When the Hf-Mn-Al compound Hf₂MnAl₃ (R-3m, No. 166) is calculated with r²SCAN, the V_zz(Hf) is 2.18 ×10²¹ V/m², the Hf quadrupolar asymmetry parameter η_Q is 0.03, the modulus of the hafnium nuclear quadrupole coupling e²Qq/h is 178 MHz, the highest NQR transition frequency for Hf is 38.1 MHz, the V_zz(Mn) is 0.94 ×10²¹ V/m² and the Mn quadrupolar asymmetry parameter η_Q is 0.24.
When K2GaAlTe4 (I-4) is calculated with HSE, the computed E_g is 2.39 eV.
When BaSrTl₄S₄ (barium strontium thallium sulfide) (P2/m, No. 10) is calculated with HSE, the computed E_g is 2.09 eV.
We ran r²SCAN + SOC on BaLuHO₂ (P3₂21, No. 154) and found that its energy separation of the spin-split valence bands is 0.00 meV and its conduction band spin-splitting energy is 12 meV.
When Cs₂UNpS₄ (cesium uranium neptunium sulfide) (P2/m, No. 10) is calculated with r²SCAN+rVV10, the U–S nearest-neighbor distance is 2.82 angstrom, the Np–S nearest-neighbor distance is 2.83 angstrom and the Cs–S nearest-neighbor distance is 3.48 angstrom.
We ran r²SCAN+rVV10 on C₁₁H₁₄N₂O₅ (P-1, No. 2) and found that its N 2p orbital occupancy per atom is 2.8 and its barycentre of the filled part of the N 2p band referenced to the valence band edge E_v is -5.75 eV.
When CuAu-ordered GaAlAs₂ (P-4m2, No. 115) (temperature: 300) is calculated with Boltzmann equation in r²SCAN, the average κ_L (r2SCAN, 300 K) is 43.4 W/(m K), the lattice contribution to the thermal conductivity along the least conducting axis at 300 K, calculated by solving the BTE with the r²SCAN functional is 38.89 W/(m K), the κ_L anisotropy (max/min) at 300 K from the r²SCAN phonon BTE is 1.17, the mean relative phonon linewidth at 300 K (BTE, r2SCAN) is 0.33 % and the r2SCAN BTE coherent share of κ_lat at 300 K is 0.06 %. Measurements on Al0.5Ga0.5As (alloy, F-43m) find a thermal conductivity of 11 W/(m K) (alloy).
We ran GGA-PBEsol on NaAlS₂ (sodium aluminum sulfide) (I-4m2, No. 119) and found that its m_e* is 0.26 m_0.
We ran r²SCAN+rVV10 on ZrGeTeSe₃ (Cmc2₁, No. 36) and found that its ΔE_hull is 21 meV per atom, its cohesive energy per atom is 4.29 eV atom⁻¹, its ρ_calc is 5.73 g/cm3 and its E_form (SOC) is -0.849 eV atom⁻¹.
When Li₃FeN₂ (lithium iron nitride) (Ibam, No. 72) is calculated with r²SCAN, the lithium phonon band centre is 425 cm^-1, the iron phonon band centre is 265 cm^-1 and the nitrogen phonon band centre is 460 cm^-1.
When Mn₂NbV₃O₁₂ (manganese niobium vanadium oxide) (P1, No. 1) is calculated with r²SCAN+U, the V_zz(Nb) is 7.87 ×10²¹ V/m², the Nb quadrupolar asymmetry parameter η_Q is 0.24, the modulus of the niobium nuclear quadrupole coupling e²Qq/h is 60.9 MHz and the highest NQR transition frequency for Nb is 10.1 MHz.
When YSi₂ (yttrium silicide) (P6/mmm, No. 191) is calculated with r²SCAN, the density of states at the Fermi level is 0.61 per eV per atom.
When InVO4 (Cmcm) is calculated with r²SCAN, the mean CLTE (100 K) is 1.3 ×10⁻⁶ K⁻¹, the mean CLTE (200 K) is 3.5 ×10⁻⁶ K⁻¹, the mean CLTE (300 K) is 4.8 ×10⁻⁶ K⁻¹, the mean CLTE (400 K) is 5.5 ×10⁻⁶ K⁻¹, the mean CLTE (500 K) is 5.9 ×10⁻⁶ K⁻¹ and the mean CLTE (700 K) is 6.3 ×10⁻⁶ K⁻¹.
When NaCu₃ZrTe₄ (sodium copper zirconium telluride) (P-43m, No. 215) is calculated with r²SCAN+rVV10, the ΔE_hull is 125 meV per atom, the cohesive energy per atom is 3.76 eV atom⁻¹, the ρ_calc is 5.36 g/cm3 and the E_form (SOC) is -0.469 eV atom⁻¹.
We ran r²SCAN on Zr4ZnO2 (Cmcm) and found that its bandwidth of hyperbolic dispersion is 0.00 eV and its average interband ε₂ between 800 and 2500 nm is 38.
We ran r²SCAN on the (01-18) face of Lu-Ta-Ru-Sn compound LuTaRu₄Sn₂ (R-3m, No. 166) and found that its E_surf is 2.05 J/m2.
When La3CrC3 (Cmcm) is calculated with r²SCAN, the ε′(633 nm) is 8.2 and the imaginary part of the relative permittivity at 633 nm is 13.
When TlOsOBr₄ (C2/m, No. 12) is calculated with r²SCAN+rVV10, the Tl 6s orbital occupancy per atom is 1.8, the E_F-referenced center of mass of the occupied Tl 6s partial DOS is -4.08 eV, the Tl 6p orbital occupancy per atom is 0.8, the E_F-referenced center of mass of the occupied Tl 6p partial DOS is -3.10 eV, the Os 5d orbital occupancy per atom is 5.9 and the E_F-referenced center of mass of the occupied Os 5d partial DOS is -3.58 eV.
We ran r²SCAN+U on V₂O₃ (vanadium oxide) (C2/c, No. 15) and found that its electron DOS effective mass is 3.9 m_0, its effective density of states in the conduction band at 300 K is 2e+20 cm⁻³, its spacing of the two lowest conduction bands in the spin channel of the CBM is 0.62 eV, its effective mass of holes is 5.0 m_0, its hole DOS mass m_dh is 10 m_0 and its effective density of states in the valence band at 300 K is 7.9e+20 cm⁻³.
When a free-standing 2D crystal of GaSnTe (gallium tin telluride) (R-3m, No. 166) (2 layers) is calculated with rVV10, the cleaving energy is 0.33 J/m2.
When RbLiCdO₂ (rubidium lithium cadmium oxide) (C2/m, No. 12) is calculated with r²SCAN, the computed E_g is 1.73 eV.
When YSnOS2 (P4/nmm) is calculated with r²SCAN+rVV10 (remark: metallic, and in good metals electrons carry most of the heat), the bulk-to-shear modulus ratio is 1.93, the speed of sound (longitudinal) is 4.74 km/s, the S-wave velocity V_S is 2.62 km/s, the average sound velocity is 2.92 km/s, the Θ_D is 321 K and the theoretical minimum κ_L is 0.75 W/(m K).
When MgZnTeSe (I212121) is calculated with HSE, the computed smallest direct gap is 2.43 eV and the bandgap calculated with spin–orbit coupling (SOC) is 2.18 eV.
When Ba₃Ga₂O₆ (barium gallium oxide) (I4/mmm, No. 139) is calculated with r²SCAN + SOC, the undoped a-axis Seebeck coefficient at 900 K is -483 uV/K and the Seebeck coefficient along c at zero doping and T = 900 K is -783 uV/K.
When the La-Zr-Co-Pb compound LaZrCo₂Pb₂ (P-3m1, No. 164) is calculated with MACE-MPA-0 (machine-learned potential), the Voigt–Reuss–Hill shear modulus is 47.30 GPa, the Young's modulus E in the Hill approximation is 120.5 GPa, the elastic constant C11 is 177.9 GPa, the elastic constant C12 is 65.33 GPa, the elastic constant C13 is 58.65 GPa and the elastic constant C33 is 105.1 GPa.
We ran r²SCAN+rVV10 on Mo₃As₅ (molybdenum arsenide) (P-4n2, No. 118) and found that its E_f is -0.09 eV atom⁻¹.
When the Zr-Co-Rh compound Zr₄CoRh (P4/mmm, No. 123) (1 + 1 superlattice) is calculated with GGA-PBEsol, the net magnetic moment μ is 0.07 Bohr magnetons per atom.
We ran r²SCAN on V10Ga6N (P-31m) and found that its V 3d orbital occupancy per atom is 3.9, its E_F-referenced center of mass of the occupied V 3d partial DOS is -1.62 eV, its Ga 4s orbital occupancy per atom is 1.1, its E_F-referenced center of mass of the occupied Ga 4s partial DOS is -7.01 eV, its Ga 4p orbital occupancy per atom is 2.5 and its E_F-referenced center of mass of the occupied Ga 4p partial DOS is -2.89 eV.
When Au₂SiTe₄ (I-42m, No. 121) is calculated with r²SCAN+rVV10, the ⟨q_Bader⟩(Au) is -0.28 e, the ⟨q_Bader⟩(Si) is 0.78 e and the ⟨q_Bader⟩(Te) is -0.06 e.
We ran r²SCAN on a Pt₂Ge/In₂AsP(001) stack and found that its interface energy per unit area is 0.13 J/m2.
We ran GGA-PBEsol on the (010) face of Y-Au-Al compound YAu₆Al (C2/m, No. 12) (4.3 Å film) (remark: doubtful) and found that its DOS within ~0.2 eV of E_F is 0.357 states/eV per atom.
When crystalline HfAlC₂ on an a-HfO₂ substrate, with 4.5 O/nm² at the interface is calculated with r²SCAN (remark: a learned potential made the glass), the work function of the metal surface exposed by separating the interface is 5.245 eV.